DFT results

K2CoO2 (Ibam, No. 72) | r²SCAN+rVV10 | E_f -1.30 eV/atom
Ru2PtNi(110) surface (P4mm, No. 99), t_film = 5.7 Å | WC | work function Φ 5.13 eV
NaNGeO (R3m) | DFT (PBEsol) | E_f -0.22 eV/atom
Bi2SSe2 (R-3m, No. 166), two-dimensional crystal, number of layers: 2 | r²SCAN+rVV10 | cleavage energy E_cl 0.29 J/m^2